First-principles data

| Crystal | Symmetry | Case | Functional | Remark | Result |
|---|---|---|---|---|---|
| Ga3InO6 | No. 2 | oxygen-site vacancy (V_O), lattice site 2i, frac. coords [0.24, 0.32, 0.4] | r2SCAN with HSE06 band edges | further charges may be stable | transition level above valence band (+2/0) 2.60 eV; transition level below conduction band (+2/0) 1.16 eV |
| BeOsSi | No. 107 | - | HSE06 | - | computed least direct gap 2.37 eV; computed band gap with spin-orbit coupling 1.17 eV; computed least direct gap with spin-orbit coupling 2.18 eV |
| Al3ZrHf4C7 | No. 194 | - | r2SCAN | - | density 8.86 g/cm³; energy above competing phases 4 meV/atom; cohesive energy 7.15 eV/atom; states at Fermi level 0.07 per eV per atom |
| CuNi2Ca | No. 160 | - | r2SCAN | - | resistivity times mean free path along worst axis 29.6 ×10⁻¹⁶ Ω m²; spin polarisation of current 40 % |